Computed values

crystal	space group	system	method	proportion of states on the magnetic ions at the poorer edge of the DMFT band gap, defined as 0 if the gap is absent or set by a broad band [%]
chromium trifluoride	R3̄c	double counting: fixed, bands: r2scan, kelvin: 600	r2SCAN+DMFT at 600 K with a fixed double counting	83
copper molybdenum selenide (Cu₃MoSe₄)	P4̄3m	double counting: fixed, kelvin: 600	PBEsol+DMFT at 600 K with a fixed double counting	0.00